Simulation summary

Q: What does r²SCAN+rVV10 give for Tl2Y2ZrSe6 [C2/m]?
A: The energy above hull is 18 meV/atom, the cohesive energy is 4.81 eV/atom, the density is 5.89 g/cm³ and the formation energy with spin-orbit coupling is -1.551 eV/atom.

Q: What does r2SCAN give for Rb₂NaAl₆F₂₁ [#5]?
A: The energy of formation is -3.74 eV/atom.

Task: estimate the r²SCAN+rVV10 with HSE06 band edges result for I41/amd In2S3(001) on I-42m Cu2HgGeS4(001).
Answer: valence offset (film less substrate) -0.959 eV and conduction offset (film less substrate) -0.111 eV

Q: What does r2SCAN give for CsTaNiS₃ [#11]?
A: The mean Bader charge (Cs) is 0.81 e, the mean Bader charge (Ni) is 0.31 e, the mean Bader charge (Ta) is 2.00 e and the mean Bader charge (S) is -1.04 e.

Q: What does r²SCAN+rVV10 give for the (001) facet of CrMoSe₄ [#6]?
A: The surface energy is 0.19 J/m2.

Task: estimate the r2SCAN result for MnNiPd₃ [#63].
Answer: largest spin moment within a sphere 4.01 μB

Task: estimate the HSE06+SOC result for GaN/In0.1875Al0.8125N on GaN(0001).
Answer: electron barrier from the first layer into the second 0.309 eV, calculated first layer's gap 3.223 eV and calculated second layer's gap 3.668 eV

Task: estimate the r²SCAN+U result for α-VO(SO₄) [#85] (remark: the magnetic order is undecided).
Answer: largest atomic moment 0.73 μB, magnetisation 0.15 T and lead of parallel spins over the best other order 0.0 meV per magnetic atom

Task: estimate the r²SCAN with HSE06 band edges result for gallium-site lanthanum in alpha-GaN.
Answer: zero phonon line (electron capture at charge +1) 2.86 eV, relaxation energy (electron capture at charge +1) 0.48 eV, mean phonon energy (electron capture at charge +1) 48 meV, lower bound on the Huang Rhys factor (electron capture at charge +1) 10.2, classical barrier to nonradiative capture (electron capture at charge +1) 2.92 eV and emission peak if radiative (electron capture at charge +1) 2.38 eV

Task: estimate the PBEsol result for molybdenum-site niobium (next to 8 Mo and 4 Ni) in Mo₉PtNiCu [#99] (1 in 36).
Answer: substitution energy -0.04 eV

Task: estimate the PET-MAD-S 1.6+D3(BJ) (machine-learned potential) result for Ga4AlN5 [R3m].
Answer: lowest optical phonon at the zone centre (negative if imaginary) 91.97 cm⁻¹, mean lattice thermal conductivity at 300 K 134.2 W/(m K), lattice thermal conductivity across the c axis at 300 K 156.1 W/(m K) and mean lattice thermal conductivity at 300 K with a single isotope of each element 155.4 W/(m K)

Task: estimate the r²SCAN+U result for Ti₂VO₅ [#9].
Answer: calculated band gap 0.61 eV

Task: estimate the PBEsol result for Sr₄Zn₃Ga [#25].
Answer: elastic Debye temperature 180.4 K

Task: estimate the r2SCAN result for BaZnAl [#187].
Answer: permittivity at 633 nm (ε1) -6.4 and permittivity at 633 nm (ε2) 6.7

Task: estimate the r2SCAN result for Heusler Zr₂TiAl.
Answer: net moment 0.62 μB/atom

Task: estimate the Ziman's formula (on r²SCAN's electron-phonon coupling, with PBEsol's spin-orbit correction) result for Y4Sb3Te5 [P-42m].
Answer: rise of the phonon-limited resistivity with temperature at 300 K in r2SCAN, with any correction for spin-orbit coupling 0.349 % per K

Task: estimate the r2SCAN result for the (010) facet of MnCoB₃ [#63] (Co termination above B).
Answer: moment within spheres of topmost atoms (Co) 1.11 μB and moment within spheres of topmost atoms (Mn) 2.53 μB

Q: What does r2SCAN give for Sc4CoNi2Zn [R-3m]?
A: The field gradient Vzz (Co) is 0.87 ×10²¹ V/m², the field gradient's asymmetry (Co) is 0.00, the quadrupole coupling size (Co) is 8.84 MHz, the highest NQR line (Co) is 1.89 MHz, the field gradient Vzz (Ni) is -0.10 ×10²¹ V/m² and the field gradient's asymmetry (Ni) is 0.00.

Q: What does HSE06 give for MgAl₂HfO₆ [#146]?
A: The volume is 9.7 Å³/atom.

Q: What does rVV10 give for Hf₂PtSSe₅ [#156]?
A: The energy of formation is -1.03 eV/atom.

Task: estimate the r2SCAN result for LaRhSi₂ [#63].
Answer: interband ε2 (0.5 eV) 47, interband ε2 (0.75 eV) 29, interband ε2 (1 eV) 22, interband ε2 (1.25 eV) 15, interband ε2 (1.5 eV) 13 and interband ε2 (2 eV) 15

Q: What does r²SCAN+U give for Cr₈O₂₁ [#2]?
A: The electron mass (at 8° from b) is 10 m_e and the electron mass (at 14° from the normal to the ab plane) is 42 m_e.

Task: estimate the HSE06 result for an aluminum-on-lithium antisite in α-LiAlSi₂O₆.
Answer: transition level above valence band (-2/-4) 7.05 eV and transition level below conduction band (-2/-4) 0.49 eV

Q: What does r²SCAN with HSE06 band edges give for O vacancy in AlVO4 [P-1] (site 2i at 0.16 0.37 0.67) (remark: further charges may be stable)?
A: The unpaired electrons (charge +2) is 0.00, the unpaired electrons (charge +1) is 1 and the unpaired electrons (charge 0) is 0.00.

Q: What does r2SCAN give for MgAu₃Ga [#59]?
A: The interband ε2 (0.5 eV) is 80, the interband ε2 (0.75 eV) is 43, the interband ε2 (1 eV) is 26, the interband ε2 (1.25 eV) is 18, the interband ε2 (1.5 eV) is 13 and the interband ε2 (2 eV) is 16.

Task: estimate the r²SCAN+rVV10 with HSE06 band edges result for a native arsenic interstitial in ZB InAs (in the growth that favours it most).
Answer: formation energy with Fermi level in mid gap 2.53 eV

Task: estimate the HSE06 result for ZnInGaGeN4 [I-4].
Answer: energy of formation -0.19 eV/atom

Q: What does MACE-MPA-0 (machine-learned potential) give for In₃GaP₄ [#166] (at 6 GPa)?
A: The volume is 18.8 Å³/atom.

Q: What does r²SCAN+rVV10 give for Ba₂CdS₃ [#62]?
A: The hole mass (along c) is 0.89 m_e, the hole mass (along a) is 1.4 m_e and the hole mass (along b) is 3.6 m_e.

Q: What does HSE06 give for C on O's site next to F on O's site in bixbyite In2O3 [Ia-3]?
A: The binding energy (positive if they attract) (Fermi level at the conduction band's bottom) is 0.27 eV and the binding energy (positive if they attract) (between neutral defects) is 0.16 eV.

Q: What does HSE06, as a correction to r²SCAN+rVV10 give for the (100) facet of tetragonal perovskite KNbO₃ (against: water) (remark: about 1.8 eV more on a face of like energy; a learned potential puts a cut that couldn't be used 0.21 J/m² lower)?
A: The surface ionisation energy by HSE06 is 5.62 eV and the surface electron affinity by HSE06 is 2.71 eV.

Q: What does r2SCAN give for HfZrZn3 [Cmcm]?
A: The states at the Fermi level is 0.70 per eV per atom.